Simulation summary

BaSr2NbO5 (barium strontium niobium oxide) (space group Immm); r²SCAN; total spin moment: 0.00 μB per formula unit